| crystal | space group | theory | result |
|---|---|---|---|
| Cu2FeF6 | P1 | r2SCAN+U | conventional cell volume 313.5 Å³; number of atoms in the cell 27 |
| Pt3MnGe | #129 | PBE | cell volume V 161.4 Å³; number of atoms in the cell 10 |
| K6Rb8Si4Te3F24 | #166 | r2SCAN | unit cell volume (hexagonal axes, 135 atoms) 3027 Å³ |
| PuTl3Br2Cl6 | #12 | r2SCAN+rVV10 | unit cell volume 776.9 Å³; number of atoms in the cell 24; volume per atom 32.37 Å³ |
| Bi4GeTe7 | #164 | r2SCAN+rVV10 | conventional cell volume 403.4 Å³; number of atoms in the cell 12 |
| Al3CuNiPt | #99 | r2SCAN | volume of the conventional unit cell (Z = 1) 78.23 Å³ |
| AlGa2N2P | #44 | PBEsol | cell volume V (12 atoms) 164.2 Å³ |
| Rh3LaB2 | #191 | r2SCAN | unit cell volume (Z = 1) 81.78 Å³ |
| BiRh2Mn2Sb | #115 | PBEsol | unit-cell volume (6 atoms) 112.7 Å³ |
| Pd9MnV2 | #123 | PBEsol | unit cell volume 170.0 Å³; number of atoms in the cell 12 |
| NH4InCl4 | #88 | r2SCAN+rVV10 | volume of the conventional unit cell (Z = 4) 727.6 Å³; volume per atom 18.19 Å³ |
| NiAgCaP2 | #119 | PBEsol | cell volume V 159.5 Å³; number of atoms in the cell 10 |
| CsCl-type MgLa | - | BLYP | unit cell volume (2 atoms) 65.10 Å³ |
| Au2HfSc | #225 | revTPSS | cell volume V (Z = 4) 303.7 Å³ |
| SrK2C2O6 | #166 | PBEsol | cell volume V (hexagonal axes, Z = 3) 487.4 Å³ |
| cubic Lu2O3 | - | vdW-DF3-opt2 | volume of the conventional unit cell 1118 Å³; number of formula units Z 16; volume per atom 13.98 Å³ |
| CsCl-type AuCs | - | HSEsol | unit cell volume (2 atoms) 75.30 Å³; volume per atom 37.65 Å³ |
| GaN | #194 | PW91 | unit cell volume 40.26 Å³; number of atoms in the cell 4 |
| HfSSe | #156 | rev-vdW-DF2 | unit-cell volume 70.77 Å³; number of formula units Z 1 |
| NiPtIr2Si4 | #6 | SevenNet-0 (machine-learned potential) | unit-cell volume (8 atoms) 112.2 Å³ |
| InN | - | PBE+D3(BJ) | volume of the unit cell (4 atoms) 62.59 Å³ |
| Ti3GeO8 | Immm | MACE-MPA-0 (machine-learned potential) | unit cell volume (Z = 2) 250.7 Å³ |
| Pt3Fe5 | #12 | PBEsol | unit cell volume 208.6 Å³; number of formula units Z 2 |
| Pd3HfSi5 | #44 | mBEEF | cell volume V (Z = 2) 298.1 Å³ |
| InAlB2As4 | I-42m | LAK | cell volume 318.1 Å³; number of formula units Z 2 |
| Ga4AsBi3 | I-42m | r2SCAN | volume of the conventional unit cell (16 atoms) 471.0 Å³ |
| SnPt4Ge3Se4 | #1 | r2SCAN | cell volume V 230.5 Å³; number of formula units Z 1; volume per atom 19.21 Å³ |
| Pd2PbSb | P-6m2 | r2SCAN | unit cell volume 85.00 Å³; number of formula units Z 1 |
| C40 TiSi2 | - | HSE06 | unit cell volume 125.0 Å³; number of atoms in the cell 9; volume per atom 13.89 Å³ |
| AlScY2O | #123 | r2SCAN | unit cell volume 98.30 Å³; number of atoms in the cell 5 |
| Zn2Mg2CsAs3 | #47 | SevenNet-l3i5 (machine-learned potential) | conventional cell volume (Z = 1) 207.3 Å³ |
| rock-salt CsCl | - | LDA | conventional cell volume 306.7 Å³; number of atoms in the cell 8; volume per atom 38.33 Å³ |